zincblende gallium antimonide, complex formed by a Ga antisite on the Sb site and a Sb monovacancy by hybrid DFT (HSE06) (remark: Ga_Sb–v_Sb(-3) can rearrange into a lower defect; the host may rearrange around Ga_Sb–v_Sb(-3); Ga_Sb–v_Sb can rearrange into a lower defect; v_Sb(-1) can rearrange into a lower defect; v_Sb can rearrange into a lower defect) => association energy ((Ga_Sb–V_Sb) (q = -3) formed from Ga_Sb (q = -2) + V_Sb (q = -1), energy released on pairing) 0.11 eV
CsLaSnI6 (P312) by r2SCAN+rVV10 => valence-band separation Ev1 − Ev2 0.75 eV
AuBa2Sr (Cmcm) by DFT (r2SCAN) => magnetization M 0.1 μB per atom
AgGaMg2Te4 (I-42m), substitutional F impurity at the Te site, at the allowed chemical potentials that minimize its formation energy by r2SCAN+rVV10 with HSE06 band edges (remark: further charges may be stable) => formation energy at the VBM for charge state +1 0.98 eV, formation energy at the VBM for charge state 0 2.17 eV, formation energy at the VBM for charge state -1 3.35 eV